Y3GeC (#221) was studied in r2SCAN, where its formation energy per atom equals -0.7 eV atom⁻¹.

Within PBE, Y4Os3Ga5 (#38) is found to have a formation energy per atom of -0.5 eV atom⁻¹.